Calculated properties

r²SCAN+rVV10 shifted to the HSE06 gap gives BaCmCl5 [C2/c] a photon energy at which the direct absorption coefficient reaches 1 μm⁻¹ of 5.58 eV, a calculated absorption threshold measured from the band-gap energy of 0.17 eV, a photon energy at which the direct absorption coefficient reaches 10 μm⁻¹ of 5.99 eV, a coefficient of direct absorption for 589 nm light of 0.00 per μm and a limiting efficiency of a 0.5-micrometre-thick solar cell based on the direct absorption spectrum of 0.0 %. r²SCAN+U predicts that triclinic Cr2MoSiO6 [P1] has a m_e* at 14° from [101] of 2.4 m₀, a m_e* at 20° from [1−1−1] of 3.0 m₀ and a m_e* at 22° from the (010) plane normal of 25 m₀.